Computed values

Formula  Symmetry  Theory  Result
CeAgAsO  P4/nmm  r²SCAN  Fermi-level DOS projected onto Ce 5d orbitals (per eV per Ce atom) 0.013; Fermi-level DOS projected onto Ce 4f orbitals (per eV per Ce atom) 0.84; Fermi-level DOS projected onto Ag 4d orbitals (per eV per Ag atom) 0.002; Fermi-level DOS projected onto As 4s orbitals (per eV per As atom) 0.001; Fermi-level DOS projected onto As 4p orbitals (per eV per As atom) 0.006; Fermi-level DOS projected onto O 2p orbitals (per eV per O atom) 0.001
SrCa₂Ag  #62  r²SCAN  free-carrier plasma frequency 2.25 eV; Fermi-surface rms average of v_F 3.05 ×10⁵ m/s; resistivity–mean free path product (ρλ) 32.8 ×10⁻¹⁶ Ω m²; minimum unscreened plasma frequency 2.12 eV; largest principal plasma frequency 2.37 eV; electrical resistivity times electron mean free path (ρ·λ) for transport along the best axis 31.7 ×10⁻¹⁶ Ω m²